Computed values

| crystal | symmetry | functional | result |
|---|---|---|---|
| CuZn2GeSe4 | I-42m | r2SCAN | number of 3d electrons per copper atom in filled states 9.8; Cu 3d-band center vs. EF (occupied states) -2.41 eV; number of 3d electrons per zinc atom in filled states 10; Zn 3d-band center vs. EF (occupied states) -7.79 eV; number of 4s electrons per germanium atom in filled states 1.7; Ge 4s-band center vs. EF (occupied states) -8.33 eV |
| Ni2La7S2 | Imm2 | r2SCAN | number of 5d electrons per lanthanum atom in filled states 2.2; La 5d-band center vs. EF (occupied states) -1.65 eV; number of 4f electrons per lanthanum atom in filled states 0.2; La 4f-band center vs. EF (occupied states) -1.39 eV; number of 3d electrons per nickel atom in filled states 8.8; Ni 3d-band center vs. EF (occupied states) -1.95 eV |
| Sn3Sb8 | R-3m | r2SCAN+rVV10 | number of 5p electrons per antimony atom in filled states 3.2; Sb 5p-band center vs. EF (occupied states) -3.39 eV |
| FrMoCl6 | C2/c | r2SCAN+U+rVV10 | number of 4d electrons per molybdenum atom in filled states 4.4; number of 3p electrons per chlorine atom in filled states 5.4; occupied Cl 3p band centre relative to the VBM -2.14 eV |
| SnAl3RuNi4La6 | P-6m2 | r2SCAN | number of 5p electrons per tin atom in filled states 3.0; Sn 5p-band center vs. EF (occupied states) -1.47 eV |
| IrGaBaO6 | P312 | r2SCAN | number of 5p electrons per barium atom in filled states 5.9; occupied Ba 5p band centre relative to the VBM -10.81 eV; number of 4s electrons per gallium atom in filled states 0.5; occupied Ga 4s band centre relative to the VBM -5.65 eV; number of 4p electrons per gallium atom in filled states 0.7; occupied Ga 4p band centre relative to the VBM -4.24 eV |
| FeCo2F6 | P4_2/mnm | r2SCAN+U | number of 3d electrons per cobalt atom in filled states 7.1; occupied Co 3d band centre relative to the VBM -3.43 eV; number of 3d electrons per iron atom in filled states 6.1; occupied Fe 3d band centre relative to the VBM -3.22 eV; number of 2p electrons per fluorine atom in filled states 5.7; occupied F 2p band centre relative to the VBM -5.48 eV |
| La7RhCl12 | R-3 | r2SCAN+rVV10 | number of 3p electrons per chlorine atom in filled states 5.4; occupied Cl 3p band centre relative to the VBM -6.08 eV |
| Fe4LuB | P6/mmm | r2SCAN | number of 2p electrons per boron atom in filled states 2.8; B 2p-band center vs. EF (occupied states) -3.99 eV |
| GaYSr2Te5 | Cmc2_1 | r2SCAN+rVV10 | number of 5p electrons per tellurium atom in filled states 4.8; occupied Te 5p band centre relative to the VBM -1.88 eV |
| Zr2MgSc | P4mm | r2SCAN | number of 3d electrons per scandium atom in filled states 1.9; Sc 3d-band center vs. EF (occupied states) -0.87 eV; number of 4d electrons per zirconium atom in filled states 3.2; Zr 4d-band center vs. EF (occupied states) -1.28 eV |
| C16H16N2O5S | P2_1 | r2SCAN+rVV10 | number of 2p electrons per nitrogen atom in filled states 3.6; occupied N 2p band centre relative to the VBM -4.70 eV; number of 3p electrons per sulfur atom in filled states 1.6; occupied S 3p band centre relative to the VBM -7.12 eV |
| Al2Dy2SrO7 | I4/mmm | r2SCAN | number of 5d electrons per dysprosium atom in filled states 1.2; occupied Dy 5d band centre relative to the VBM -2.56 eV; number of 3p electrons per aluminum atom in filled states 0.7; occupied Al 3p band centre relative to the VBM -3.89 eV; number of 2p electrons per oxygen atom in filled states 5.1; occupied O 2p band centre relative to the VBM -2.16 eV |
| YbP5O14 | C2/c | r2SCAN | number of 5d electrons per ytterbium atom in filled states 1.1; occupied Yb 5d band centre relative to the VBM -3.86 eV; number of 4f electrons per ytterbium atom in filled states 13; occupied Yb 4f band centre relative to the VBM -1.11 eV; number of 3p electrons per phosphorus atom in filled states 1.1; occupied P 3p band centre relative to the VBM -6.08 eV |
| V2NiGe | P21/m | r2SCAN | number of 3d electrons per vanadium atom in filled states 4.0; V 3d-band center vs. EF (occupied states) -1.77 eV; number of 3d electrons per nickel atom in filled states 8.8; Ni 3d-band center vs. EF (occupied states) -2.35 eV; number of 4s electrons per germanium atom in filled states 1.4; Ge 4s-band center vs. EF (occupied states) -9.78 eV |
| MnSc2Ge2 | P4/mbm | r2SCAN | number of 3d electrons per scandium atom in filled states 1.9; Sc 3d-band center vs. EF (occupied states) -1.92 eV; number of 3d electrons per manganese atom in filled states 5.5; Mn 3d-band center vs. EF (occupied states) -3.02 eV; number of 4s electrons per germanium atom in filled states 1.4; Ge 4s-band center vs. EF (occupied states) -9.07 eV |
| β1-ZnNi | P4/mmm | r2SCAN | number of 3d electrons per nickel atom in filled states 9.1; Ni 3d-band center vs. EF (occupied states) -1.85 eV; number of 3d electrons per zinc atom in filled states 10; Zn 3d-band center vs. EF (occupied states) -7.47 eV |
| YHo2Rb3S6 | C2/m | r2SCAN+rVV10 | number of 4p electrons per rubidium atom in filled states 6.0; occupied Rb 4p band centre relative to the VBM -10.15 eV; number of 5d electrons per holmium atom in filled states 1.8; number of 4d electrons per yttrium atom in filled states 1.7; number of 3p electrons per sulfur atom in filled states 4.9; occupied S 3p band centre relative to the VBM -1.44 eV |
| Li3NpSn2S6 | C2/m | r2SCAN | number of 6d electrons per neptunium atom in filled states 2.4; number of 5f electrons per neptunium atom in filled states 3.9; Np 5f-band center vs. EF (occupied states) -1.46 eV; number of 5s electrons per tin atom in filled states 1.8; Sn 5s-band center vs. EF (occupied states) -5.49 eV; number of 5p electrons per tin atom in filled states 1.7 |
| Ba3Zr2O7 | I4/mmm | r2SCAN | number of 5p electrons per barium atom in filled states 5.9; occupied Ba 5p band centre relative to the VBM -10.63 eV; number of 4d electrons per zirconium atom in filled states 1.9; occupied Zr 4d band centre relative to the VBM -2.58 eV; number of 2p electrons per oxygen atom in filled states 5.1; occupied O 2p band centre relative to the VBM -1.46 eV |
| PaPdBr6 | C2/m | r2SCAN+rVV10 | number of 4d electrons per palladium atom in filled states 9.1; occupied Pd 4d band centre relative to the VBM -1.51 eV; number of 6d electrons per protactinium atom in filled states 2.6; number of 5f electrons per protactinium atom in filled states 1.7; occupied Pa 5f band centre relative to the VBM -2.08 eV; number of 4p electrons per bromine atom in filled states 5.1 |
| Pt9TaSc2 | P4/mmm | r2SCAN | number of 3d electrons per scandium atom in filled states 1.8; Sc 3d-band center vs. EF (occupied states) -3.26 eV; number of 5d electrons per tantalum atom in filled states 3.7; Ta 5d-band center vs. EF (occupied states) -4.21 eV; number of 5d electrons per platinum atom in filled states 9.0; Pt 5d-band center vs. EF (occupied states) -3.66 eV |
| C8H24N6NiO4 | P-1 | r2SCAN+rVV10 | number of 2p electrons per carbon atom in filled states 2.9; occupied C 2p band centre relative to the VBM -6.30 eV; number of 2p electrons per oxygen atom in filled states 4.4; occupied O 2p band centre relative to the VBM -4.65 eV |
| IrYGe | P4/nmm | r2SCAN | number of 4d electrons per yttrium atom in filled states 2.1; Y 4d-band center vs. EF (occupied states) -2.44 eV; number of 5d electrons per iridium atom in filled states 8.0; Ir 5d-band center vs. EF (occupied states) -3.21 eV; number of 4s electrons per germanium atom in filled states 1.4; Ge 4s-band center vs. EF (occupied states) -9.43 eV |